Calculated properties

| Compound | Space group | Case | Theory | Result |
|---|---|---|---|---|
| V2O5 | C2/m | holes | r2SCAN + SOC | Seebeck coefficient at 600 K (doping 1e+18 per cm³) 813 μV/K; Seebeck coefficient at 600 K (doping 1e+19 per cm³) 614 μV/K; Seebeck coefficient at 600 K (doping 1e+20 per cm³) 416 μV/K; Seebeck coefficient at 600 K (doping 1e+21 per cm³) 220 μV/K |
| C3HfTa2 | Immm, No. 71 | - | r2SCAN, with independent particles | film's extinction coefficient k at 193 nm 2.13; film's refractive index n at 193 nm 2.09 |